DFT results

Mo₄O₁₆Rb₄Th (space group C2/c)
functional: r2SCAN meta-GGA
enthalpy of formation: -2.49 eV per atom

Sr3Pt8In (space group R3m)
functional: r2SCAN meta-GGA
enthalpy of formation: -0.83 eV per atom